DFT results

compound	symmetry	system	theory	remark	result	measured
orthorhombic MoF3	Cmmm	-	HSE06	-	calculated lowest direct bandgap 3.91 eV; crystal density 3.90 g/cm3	MoF3 (hexagonal, R-3c): density 4.64 g/cm³ (298 K)
1T-PtSe2	P-3m1	-	rev-vdW-DF2	-	net magnetization 0.00 μB per atom	-
WMoB	P3m1	-	r2SCAN	-	resistivity ρ at 300 K 11.9 μΩ cm	-
D022 TaAl3	I4/mmm	-	PBE+SOC	-	density of electronic states g(E) within roughly 0.2 eV on either side of the Fermi level 0.151 states/eV per atom; average Fermi velocity 3.291 10⁵ m/s	-
ScAlC	Cmcm	-	r2SCAN+rVV10	-	net magnetization 0.00 μB per atom	-
Cu2RhPt	I4/mmm	-	SevenNet-l3i5 (machine-learned potential)	doubtful: it relaxed to a cell whose proportions differ from the given one's by over 8%	bulk modulus K 173 GPa	-
tetragonal CuKTe	P4/nmm	-	PBEsol	without LO-TO splitting	highest phonon wavenumber at q = 0 (without LO–TO splitting) 150 1/cm	-
trigonal NbTa2CN2	P3m1	-	PBEsol	-	elastic modulus C33 838.2 GPa; elastic modulus C44 190.8 GPa; direction-averaged Drude plasma frequency 3.958 eV; ωp (basal plane) 4.735 eV; ħω_p,c 1.468 eV; (ρλ)_avg over directions 13.68 10⁻¹⁶ Ω m²	-
tetragonal CdTl2Cl4	I4/mmm	-	rSCAN	doubtful: it includes the strain energy of another functional's geometry	ΔHf -1.24 eV atom⁻¹	-
rhombohedral YOF	R-3m	at a pressure of 5 GPa	PBEsol	without LO-TO splitting	highest phonon wavenumber at q = 0 (without LO–TO splitting) 500 1/cm	-
tetragonal Ga8CoLu2	P4/mmm	-	r2SCAN	-	net magnetization 0.00 μB per atom	-
Ti6GaSn	P-6m2	-	PBE	-	crystal density 5.72 g/cm3; signed distance to the hull of all other phases (positive above) 15 meV atom⁻¹; cohesive energy of the solid 4.98 eV atom⁻¹; N(EF) 0.74 per eV per atom	-
smithsonite (ZnCO3)	R-3c	-	PBE	-	total (electronic + ionic) dielectric constant 10.8	static permittivity 9.5 (smithsonite)
rhombohedral Ni3Li2F12	R-3	-	r2SCAN	-	ΔHf -2.18 eV atom⁻¹	-
LiSc2O3	Cmmm	-	r2SCAN	-	net magnetization 0.00 μB per atom	-
hexagonal CdAu	P63/mmc	lattice parameters set to AuSn values	SevenNet-l3i5 (machine-learned potential)	-	lowest Γ-point phonon frequency excluding acoustic modes (imaginary reported as negative) 61.57 1/cm	-
orthorhombic Mn2NaO4	Pmmn	-	r2SCAN+U	-	crystal density 3.94 g/cm3; signed distance to the hull of all other phases (positive above) 34 meV atom⁻¹	-
alpha-SnO	P4/nmm	sheet, 4 layers	PBE+D3(BJ)	-	energy of cleavage 0.58 J/m^2	-
Ti2N2ClF	P21/m	-	r2SCAN+rVV10	-	ΔHf -2.19 eV atom⁻¹	-
HgZn2Cl6	C2/m	-	r2SCAN+rVV10	-	calculated lowest direct bandgap 3.42 eV	-
rhombohedral AlZn8	R-3m	-	r2SCAN	-	crystal density 6.97 g/cm3; signed distance to the hull of all other phases (positive above) 20 meV atom⁻¹; cohesive energy of the solid 1.69 eV atom⁻¹; N(EF) 0.21 per eV per atom	-
B2 AlRh	-	-1% [111] uniaxial strain	LDA	-	in-plane ρλ product 16.53 10⁻¹⁶ Ω m²; ρλ figure of merit for c-axis transport 16.95 10⁻¹⁶ Ω m²; elastic strain energy 1.387 meV atom⁻¹; σ_uniaxial (tensile > 0) -3.291 GPa	-
hexagonal Au3Y2BaSi3	P-6m2	-	PBE	-	crystal density 7.97 g/cm3; signed distance to the hull of all other phases (positive above) 5 meV atom⁻¹; cohesive energy of the solid 4.45 eV atom⁻¹; N(EF) 0.29 per eV per atom	-
tetragonal AlGaLi2Te4	I-4	-	r2SCAN	-	crystal density 4.28 g/cm3; signed distance to the hull of all other phases (positive above) 1 meV atom⁻¹; cohesive energy of the solid 3.13 eV atom⁻¹	-